DFT results

| crystal | space group | method | mean imaginary part of the interband dielectric function from 800 to 2500 nm |
|---|---|---|---|
| AlCaPdSi2 | I-4m2 | r2SCAN | 12 |
| Cu4NaSb2 | R-3m | r2SCAN | 6.7 |
| ScHf2Ni4Ge4 | Immm | r2SCAN | 24 |
| Au5In | Cmmm | r2SCAN | 26 |
| Ga4IrPt | I41/amd | r2SCAN | 34 |
| BaCu5GaP2 | P4/mmm | r2SCAN | 14 |
| EuAuGe | Imm2 | r2SCAN | 23 |
| antiperovskite InNSc3 | - | r2SCAN | 5.4 |
| CuMg2Zn | P4/mmm | r2SCAN | 41 |
| Ba3Ge4Zn2 | C2/m | r2SCAN | 14 |
| AgCuGe2Sr | I-4m2 | r2SCAN | 13 |
| Zr6Zn5In | Immm | r2SCAN | 29 |